Crystal, Symmetry, System, Functional, Remark, Result
Mg2Sb2Sr, P-3m1, "Mn incorporated on the Mg sublattice (Mn_Mg), in the growth that favours it most", r²SCAN+rVV10 with HSE06 band edges, -, defect formation energy of the -1 charge state for EF at the valence band edge 1.57 eV; defect formation energy of the -2 charge state for EF at the valence band edge 3.39 eV
Heusler InNi2Ti, -, -, r2SCAN, without LO-TO splitting, top zone-centre optical mode 226 1/cm
Rh3Ti5, P4/mmm, -, r2SCAN, -, N(E) within ~0.2 eV of EF 0.695 states/eV per atom
Ba2O6SnTa, P4/mmm, -, SOGGA, doubtful: it includes the strain energy of another functional's geometry, E_f -2.64 eV atom⁻¹
ZrTi3Cu2, P4mm, -, r2SCAN, -, Zr-site Vzz -6.40 ×10²¹ V/m²; Zr-site field-gradient asymmetry parameter 0.00; size of the Zr NMR quadrupolar coupling CQ 27.2 MHz; highest Zr NQR frequency 8.17 MHz
C2OPZr4, R-3m, -, r2SCAN, -, density 6.387 g/cm3; nearest-neighbor distance averaged over all atoms 2.368 Å; lattice constant a 3.384 Å; cell parameter along the c axis 34.27 Å; mean P-site bond distance (CN = 6) 2.631 Å
CdBeSe2, Pna21, -, "r²SCAN, for one domain at 0 K", -, unsigned longitudinal piezoelectric modulus d in the c direction 1.7 pC/N
Cr2Si3Y2, C2/m, -, HSEsol, -, theoretical band gap Eg 0.00 eV
ordered In0.125Ga0.875As, F-43m, -, r²SCAN + spin-orbit coupling, "The undoped crystal's own electrons and holes change the coefficient by 10 μV/K or more up to 10¹⁸ per cm³ at 900 K, and the second set's often at heavier doping and lower temperature too. Those values hang on the gap, and on giving electrons and holes the same relaxation time. r2SCAN usually makes a gap too narrow. HSE06 gives these bands a gap of 1.00 eV", S_undoped(600 K) -359 μV K⁻¹; S_undoped(900 K) -227 μV K⁻¹
SnVO4, I41md, -, r²SCAN+U, -, theoretical minimum vertical gap between the valence and conduction bands 1.24 eV; theoretical band gap with SOC 1.22 eV
barium hexafluorostannate (BaSnF6), R-3, "Nd incorporated on the Ba sublattice (Nd_Ba), in the growth that favours it most", r²SCAN with HSE06 band edges, -, defect formation energy of the +1 charge state for EF at the valence band edge -4.24 eV; defect formation energy of the -1 charge state for EF at the valence band edge 8.44 eV
KAgV2O6, C2/c, N on O's site, "r²SCAN, against HSE06's band edges", -, dopant acceptor level above the VBM 1.77 eV; energy separation between the deepest defect level and the nearest band edge 1.70 eV
ClFeO2, C2/m, -, optPBE-vdW, -, N(E) within ~0.4 eV of EF 0.593 states/eV per atom; spin polarisation near the Fermi level -7.44 %; max. atomic spin moment ms 3.447 μ_B
zinc-blende boron monoarsenide, -, "As-vacancy-assisted migration of As-site S, neutral charge state", RPA+ on HSE06's orbitals, "In r2SCAN the search met a form with two or more host atoms on other elements' sites, 4.0 eV under the path's top; The program warned of excitonic_instability at the lowest form or on the highest hop, so an electronic state may not be the lowest; At the highest saddle the closed shell isn't the lowest electronic state; HSE06's own value at that k-point differs by 0.63 eV from that with the cell's usual sampling, so the defect's levels disperse or its state differs; The program warned of gap_may_close; this method missed its lab check", barrier to long-range migration in 3D 6.08 eV
C23H34O3, P1, -, r²SCAN+rVV10, -, theoretical minimum vertical gap between the valence and conduction bands 3.83 eV
GeSnSr, P6_3/mmc, -, r2SCAN, -, unscreened intraband plasma energy 1.65 eV; first (lowest) plasmon energy 12.85 eV; fraction of incident sunlight absorbed by an opaque specimen 55 %; luminous transmittance T_lum for a 10 nm thin film 22 %; hyperbolic bandwidth 0.00 eV; mean imaginary part of the interband dielectric function from 800 to 2500 nm 9.2
In2La, Imma, -, PBEsol, -, atomic volume 27.3 Å³ per atom
SiTe2, P21/c, -, HSE06, -, theoretical minimum vertical gap between the valence and conduction bands 2.01 eV
BaPdSi3, I4mm, -, r2SCAN, -, E_f -0.50 eV atom⁻¹
YAlTeO6, P-31c, Mg on Y's site, r²SCAN with HSE06 band edges, further charges may be stable, 300 K emission peak width (FWHM) for capture of a CBM electron by the 0 charge state 0.75 eV
Mg2Sr, Imma, -, r2SCAN, -, average net Bader charge per Sr atom 1.23 e; average net Bader charge per Mg atom -0.62 e
Cs2TiSe2S, P-1, -, r²SCAN+rVV10, -, Ti-site Vzz 4.41 ×10²¹ V/m²; Ti-site field-gradient asymmetry parameter 0.02; size of the Ti NMR quadrupolar coupling CQ 26.3 MHz; highest Ti NQR frequency 5.64 MHz; S-site Vzz 1.74 ×10²¹ V/m²; S-site field-gradient asymmetry parameter 0.97
Ga3Nb10Sn3, Fmm2, -, r2SCAN, -, perceptual lightness L* 78; a* value 0.00; CIELAB yellow-blue coordinate b* 2; C*ab 2
B2Co4Mn5, I4_1/amd, -, r2SCAN, -, lattice mismatch strain with GaAs(001) for the best simple match that retains symmetry 2.2 %